Computed values

r2SCAN predicts that Pb2TeO5 [C2/c] has a unit cell volume (Z = 4) of 474.2 Å³ and a volume per atom of 14.82 Å³.

PBEsol predicts that 6H-ZnS [P63mc] has a volume of the unit cell (12 atoms) of 230.6 Å³ and a volume per atom of 19.21 Å³.

r2SCAN predicts that Ga3InAs4 [Amm2] has a cell volume of 407.8 Å³, a number of formula units Z of 2 and a volume per atom of 25.48 Å³.

PBEsol predicts that Ga3CuGd [I4mm] has a unit-cell volume of 174.6 Å³ and a number of formula units Z of 2.